First-principles data

## trigonal Ba3Fe2ZrO9 (P-3m1)
r2SCAN+U results
E above hull: 41 meV/atom
electronic density of states at the Fermi level N(EF): 0.08 per eV per atom
γ_band: 2.9 mJ/(mol K²)
density ρ: 6.38 g/cm³

## Li2Ca3N6 (Pmma)
DFT (r2SCAN) results
E above hull: 74 meV/atom
cohesive energy Ec: 4.03 eV atom⁻¹
electronic density of states at the Fermi level N(EF): 0.26 per eV per atom
γ_band: 6.7 mJ/(mol K²)
density ρ: 2.67 g/cm³

## CaPd6Sb4 (P-6m2)
DFT (r2SCAN) results
E above hull: 36 meV/atom
cohesive energy Ec: 3.92 eV atom⁻¹
electronic density of states at the Fermi level N(EF): 0.38 per eV per atom
γ_band: 9.9 mJ/(mol K²)
density ρ: 8.99 g/cm³
SOC-corrected formation energy: -0.563 eV atom⁻¹

## hexagonal Fe3Ge2 (P-6m2)
DFT (r2SCAN) results
E above hull: 94 meV/atom
cohesive energy Ec: 4.32 eV atom⁻¹
electronic density of states at the Fermi level N(EF): 0.48 per eV per atom
γ_band: 5.60 mJ/(mol K²)
density ρ: 7.55 g/cm³

## rhombohedral Mg2Pd4AuBi (R-3m)
DFT (r2SCAN) results
E above hull: 62 meV/atom
cohesive energy Ec: 3.66 eV atom⁻¹
electronic density of states at the Fermi level N(EF): 0.35 per eV per atom
γ_band: 6.64 mJ/(mol K²)
density ρ: 10.71 g/cm³
SOC-corrected formation energy: -0.448 eV atom⁻¹

## Mg5Sn2Si2 (Cmce)
DFT (r2SCAN) results
E above hull: 102 meV/atom
cohesive energy Ec: 2.82 eV atom⁻¹
electronic density of states at the Fermi level N(EF): 0.16 per eV per atom
γ_band: 3.42 mJ/(mol K²)
density ρ: 3.61 g/cm³
SOC-corrected formation energy: -0.106 eV atom⁻¹

## rhombohedral HfTaC2 (R-3m)
DFT (r2SCAN) results
E above hull: 0.0 meV/atom
cohesive energy Ec: 8.32 eV atom⁻¹
electronic density of states at the Fermi level N(EF): 0.27 per eV per atom
γ_band: 2.56 mJ/(mol K²)
density ρ: 13.58 g/cm³
SOC-corrected formation energy: -0.927 eV atom⁻¹
lab value: Ta0.5Hf0.5C (alloy, rock salt, Fm-3m): density 13.6 g/cm³ (X-ray diffraction)

## hexagonal ScAuGe (P63mc)
DFT (r2SCAN) results
heat capacity at constant volume (50 K): 26.1 J/(mol K)
heat capacity at constant volume (100 K): 51.0 J/(mol K)
heat capacity at constant volume (200 K): 67.2 J/(mol K)
heat capacity at constant volume (298 K): 71.1 J/(mol K)
heat capacity at constant volume (600 K): 73.8 J/(mol K)
heat capacity at constant volume (1000 K): 74.4 J/(mol K)

## Y2Au3Al4Sn (P-4m2)
DFT (r2SCAN) results
E above hull: 66 meV/atom
cohesive energy Ec: 4.29 eV atom⁻¹
electronic density of states at the Fermi level N(EF): 0.30 per eV per atom
γ_band: 7.0 mJ/(mol K²)
density ρ: 8.22 g/cm³
SOC-corrected formation energy: -0.705 eV atom⁻¹

## Sc3AsSe2 (C2/m)
DFT (r2SCAN) results
E above hull: 4 meV/atom
cohesive energy Ec: 5.12 eV atom⁻¹
electronic density of states at the Fermi level N(EF): 0.49 per eV per atom
γ_band: 6.96 mJ/(mol K²)
density ρ: 4.97 g/cm³

## triclinic TiNb2Mo6 (P-1), (010)-oriented surface, 13.3 Å film
PBEsol+DMFT results
Sommerfeld parameter γ: 21.204 mJ/(mol K²)

## CaCo5 (P6/mmm), +1.2% shear strain between [11-20] and [1-100]
PBEsol+DMFT results
Sommerfeld parameter γ: 118.56 mJ/(mol K²)

## tetragonal MnFe2Ni (P4/mmm), -1.6% biaxial strain in the (001) plane
PBEsol+DMFT results
Sommerfeld parameter γ: 34.500 mJ/(mol K²)

## RuRhPdPt (P4mm)
DFT (r2SCAN) results
E above hull: 15 meV/atom
cohesive energy Ec: 5.40 eV atom⁻¹
electronic density of states at the Fermi level N(EF): 0.90 per eV per atom
γ_band: 8.52 mJ/(mol K²)
density ρ: 14.63 g/cm³
SOC-corrected formation energy: -0.016 eV atom⁻¹

## Zr5Mo (Cmmm)
PBEsol+DMFT results
Sommerfeld parameter γ: 16.830 mJ/(mol K²)

## tetragonal Zr8Rh3Ag (P4/mmm)
DFT (r2SCAN) results
E above hull: 0.0 meV/atom
cohesive energy Ec: 5.86 eV atom⁻¹
electronic density of states at the Fermi level N(EF): 0.65 per eV per atom
γ_band: 18.4 mJ/(mol K²)
density ρ: 8.01 g/cm³

## rhombohedral Ti3TaFe8 (R3m)
DFT (r2SCAN) results
E above hull: 2 meV/atom
cohesive energy Ec: 5.13 eV atom⁻¹
electronic density of states at the Fermi level N(EF): 0.61 per eV per atom
γ_band: 17.3 mJ/(mol K²)
density ρ: 8.04 g/cm³
SOC-corrected formation energy: -0.183 eV atom⁻¹

## orthorhombic Hf2Ti2Mn3Ir (Pmmm), +0.8% biaxial strain in the (100) plane
PBEsol+DMFT results
Sommerfeld parameter γ: 23.296 mJ/(mol K²)

## V2BC (Cmcm)
DFT (r2SCAN) results
E above hull: 46 meV/atom
cohesive energy Ec: 6.51 eV atom⁻¹
electronic density of states at the Fermi level N(EF): 0.49 per eV per atom
γ_band: 4.64 mJ/(mol K²)
density ρ: 5.69 g/cm³

## La2Zn5Al3 (P-4m2)
DFT (r2SCAN) results
E above hull: 48 meV/atom
cohesive energy Ec: 3.03 eV atom⁻¹
electronic density of states at the Fermi level N(EF): 0.40 per eV per atom
γ_band: 9.4 mJ/(mol K²)
density ρ: 5.72 g/cm³

## orthorhombic Ti4SiCN2 (Pmm2)
PBEsol+DMFT results
Sommerfeld parameter γ: 7.144 mJ/(mol K²)

## YNiIr2B2 (Cmmm)
DFT (r2SCAN) results
E above hull: 27 meV/atom
cohesive energy Ec: 6.60 eV atom⁻¹
electronic density of states at the Fermi level N(EF): 0.30 per eV per atom
γ_band: 4.26 mJ/(mol K²)
density ρ: 12.19 g/cm³
SOC-corrected formation energy: -0.688 eV atom⁻¹

## orthorhombic RaAgAmSe3 (Cmcm)
r2SCAN+rVV10 results
E above hull: 0.0 meV/atom
cohesive energy Ec: 4.21 eV atom⁻¹
electronic density of states at the Fermi level N(EF): 0.53 per eV per atom
γ_band: 7.50 mJ/(mol K²)
density ρ: 7.97 g/cm³
SOC-corrected formation energy: -1.634 eV atom⁻¹

## rhombohedral Fe4Ru8Ga3Ge (R-3m)
DFT (r2SCAN) results
E above hull: 0.0 meV/atom
cohesive energy Ec: 5.32 eV atom⁻¹
electronic density of states at the Fermi level N(EF): 0.53 per eV per atom
γ_band: 19.8 mJ/(mol K²)
density ρ: 10.34 g/cm³